Calculated properties

Zn$_{4}$S$_{2}$SeTe (Ama2, No. 40) was studied in PBEsol (remark: doubtful: it relaxed to a cell whose proportions differ from the given one's by over 8%), where its unit cell volume (32 atoms) equals 707.0 Å³.
Within r2SCAN+rVV10, CaHgCl2 (R-3m) is found to have a unit cell volume (hexagonal axes, Z = 3) of 369.8 Å³ and a volume per atom of 30.82 Å³.
La$_{5}$CoGa$_{2}$ (Pbam, No. 55) was studied in r2SCAN, where its unit cell volume (Z = 2) equals 463.0 Å³.
WRh$_{3}$ (P6$_{3}$/mmc, No. 194) was studied in PET-OMAD-S (machine-learned potential), where its unit cell volume equals 110.8 Å³ and its number of formula units Z equals 2.